DFT results

rock-salt LiCl was studied in PBEsol, where its volume of the unit cell equals 130.6 Å³ and its number of atoms in the cell equals 8. InGa2AlP4 in P-42m was studied in GFN1-xTB (tight binding), where its unit cell volume (8 atoms) equals 182.9 Å³. Within PBE, Au2PbPAs in Amm2 is found to have a cell volume V (20 atoms) of 468.7 Å³. Within r2SCAN+D3(BJ), InNbSe2Te2 in P-6m2 is found to have a volume of the conventional unit cell of 153.5 Å³, a number of atoms in the cell of 6 and a volume per atom of 25.58 Å³. Lu3BiSb2O6 in C2/m was studied in HSE06, where its volume of the unit cell equals 409.4 Å³ and its number of atoms in the cell equals 24. Within rev-vdW-DF2, olivine-type Mg2GeSe4 is found to have a cell volume V of 675.4 Å³ and a number of formula units Z of 4. CdMg5S5Se in P3m1 was studied in HSEsol, where its unit cell volume equals 278.8 Å³ and its number of formula units Z equals 1. Within r2SCAN, monoclinic Ti6Na2O13 in C2/m, monoclinic is found to have a unit cell volume (42 atoms) of 511.6 Å³.